Computed values

compound & symmetry & functional & result \\
\hline
CuSbF6 & Ia-3 & DFT (r2SCAN) & cell volume (64 atoms) 800.0 Å³ \\
intermetallic Ta2V3Ni & R-3m & vdW-DF2 & unit cell volume (hexagonal axes, 18 atoms) 276.0 Å³ \\